Calculated properties

Compound & Symmetry & Theory & Remark & Result \\
\hline
TbPd3Ge4 & C2/m & r²SCAN & 4f moments left out & total magnetic moment 0.00 μB/formula unit \\
HfZr2VTe8 & P2/m & DFT-LDA & another spin order may be lower & magnetic moment 1.39 μB per formula unit \\
MgY2VO6 & P21/c & PBE+U & other calculations of this phase find no net moment & magnetic moment per formula unit 1.0 μB \\
Pd2HfIn & Fm-3m & HSE06+D3 & - & total magnetic moment 0.00 μB/formula unit \\
C12H16Cl2CuN4O2 & P-1 & r²SCAN & other calculations of this phase find no net moment & total magnetic moment per formula unit 1.00 μB \\
Lu3Cu3Ga8 & Immm & r²SCAN & - & total magnetic moment per formula unit 0.00 μB \\
NaFeCrF6 & P1 & PBE+U & - & net moment 4.33 μB/formula unit \\
LiSrMgGaSe4 & I-4 & r²SCAN & - & total magnetic moment 0.00 μB/formula unit \\
Mn2RuPtSb2 & Pmn21 & r²SCAN & another spin order may be lower & total magnetization per formula unit 7.60 μB \\
Co6BSn2 & Fm-3m & GGA-PBEsol & other calculations of this phase find no net moment & magnetic moment per formula unit 0.53 μB \\
CaPdF6 & R-3 & HSE & - & magnetic moment 0.00 μB per formula unit \\
Au3SbSe4 & C2/c & r2SCAN+rVV10 & - & magnetic moment 0.00 μB/formula unit \\
Rb3NbO4 & P213 & HSE & - & magnetic moment per formula unit 0.00 μB \\
Ba3(BO3)2 & R-3c & r²SCAN & - & total magnetic moment per formula unit 0.00 μB \\
Mn3Fe5Co8 & P4/mmm & r²SCAN & - & total magnetization per formula unit 37.1 μB \\
BiIn3S2 & I4/mmm & r2SCAN+rVV10 & - & net magnetic moment 0.00 μB per formula unit \\
Y4In3Ga(AsO4)8 & I-42m & B3LYP & - & magnetic moment per formula unit 0.00 μB \\
CdFeO4 & P2/c & r²SCAN & - & net magnetic moment 0.00 μB/formula unit \\
Ti2MoFe6 & P-62m & r²SCAN & - & net moment per formula unit 12.73 μB \\
Hf4ZrFe5 & P4/mmm & r²SCAN & - & total magnetic moment per formula unit 0.00 μB \\
Sr2LaRuO6 & R-3 & rSCAN & not the ground state & total spin moment per formula unit 3.0 μB \\
Ca(H2PO2)2 & C2/c & r2SCAN+rVV10 & - & net moment 0.00 μB/formula unit \\
Ag7Hg4AlSn3MoTe8Se8 & P1 & r2SCAN+rVV10 & - & net magnetisation 0.00 μB per formula unit \\
Bi2WO6 & Aea2 & r²SCAN & - & total spin moment 0.00 μB per formula unit \\
Nb2TiVS2O6 & Amm2 & r²SCAN & another spin order may be lower & net magnetic moment 2.05 μB/formula unit \\
NbH3 & Pm-3n & r²SCAN & - & net moment per formula unit 0.00 μB \\
Sc3Sb2Se & Immm & r²SCAN & - & magnetic moment 0.00 μB/formula unit \\
CsVBr3 & P63/mmc & r2SCAN+U & - & total spin moment per formula unit 0.00 μB \\
TaMn2Si & Fm-3m & HSE & - & net moment per formula unit 1.0 μB \\
Y2Cu3Al5 & P4mm & r²SCAN & - & magnetic moment 0.00 μB per formula unit \\
Zn3GeO5 & Pca21 & r²SCAN & - & magnetic moment 0.00 μB per formula unit \\
K2PtSbAs & P21 & r²SCAN & - & total spin moment 0.00 μB/formula unit \\